| crystal | theory | remark | minimum thermal conductivity at 300 K (Cahill-Pohl model) [W/(m K)] | Cahill–Pohl κ_min(T → ∞) [W/(m K)] | P-wave velocity V_P [km s⁻¹] | S-wave velocity [km s⁻¹] |
|---|---|---|---|---|---|---|
| 85.7TiO2·14.3La2O3 glass | r2SCAN+rVV10 | a learned potential made the glass | 1.0 | 1.2 | 5.52 | 2.83 |
| Hf0.7Al0.22Zr0.08O1.15N0.493 glass | r2SCAN+rVV10 | a learned potential made the glass | 1.0 | 1.1 | 5.28 | 2.76 |
| amorphous Al58Sc22Si20 oxide | r2SCAN+rVV10 | a learned potential made the glass | 1.3 | 1.6 | 7.24 | 4.00 |
| amorphous C34Si29H19N18 at 2.584 g/cm³ | r2SCAN+rVV10 | a learned potential made the glass | 1.7 | 2.7 | 10.1 | 5.90 |
| amorphous Nb71La29 oxide | r2SCAN+rVV10 | a learned potential made the glass | 0.82 | 0.90 | 4.70 | 2.37 |
| 85.7HfO2·14.3Lu2O3 glass | r2SCAN+rVV10 | a learned potential made the glass | 0.86 | 0.94 | 4.47 | 2.36 |
| Zr0.51Si0.49O1.15N0.567 glass | r2SCAN+rVV10 | a learned potential made the glass | 1.2 | 1.4 | 6.54 | 3.49 |
| As47Te53 glass | r2SCAN+rVV10 | a learned potential made the glass; its conductivities tend to be high | 0.25 | 0.25 | 2.21 | 1.20 |
| Si70N19H11 glass (2.304 g/cm3) | r2SCAN+rVV10 | a learned potential made the glass | 1.2 | 1.5 | 7.71 | 4.57 |
| 70.1SiO2·14.9Al2O3·11.7La2O3·3.2B2O3 glass | r2SCAN+rVV10 | a learned potential made the glass | 0.94 | 1.0 | 5.17 | 2.90 |
| amorphous Si25Se75 | r2SCAN+rVV10 | a learned potential made the glass; its conductivities tend to be high | 0.24 | 0.24 | 2.04 | 1.10 |
| As5Se95 glass | r2SCAN+rVV10 | a learned potential made the glass; its conductivities tend to be high | 0.22 | 0.23 | 1.96 | 1.02 |
| Ge39Sb19Te22Se20 glass | r2SCAN+rVV10 | a learned potential made the glass; its conductivities tend to be high | 0.32 | 0.33 | 2.70 | 1.49 |
| Ga8Si29Te63 glass | r2SCAN+rVV10 | a learned potential made the glass; its conductivities tend to be high | 0.25 | 0.26 | 2.35 | 1.31 |